Calculated properties

Crystal	Space group	Functional	Result
La₅Mg₃	Cmmm	r²SCAN	energy above hull 63 meV/atom; cohesive energy 3.14 eV/atom; states at Fermi level 1.24 per eV per atom; unenhanced Sommerfeld coefficient 23.44 mJ/(mol K²); density 4.79 g/cm³
Tl₃Ce₃GeSe₈	R3̄m	r2SCAN+rVV10	energy above hull 96 meV/atom; cohesive energy 4.29 eV/atom; states at Fermi level 0.94 per eV per atom; unenhanced Sommerfeld coefficient 33.1 mJ/(mol K²); density 6.23 g/cm³; formation energy with spin-orbit coupling -1.213 eV/atom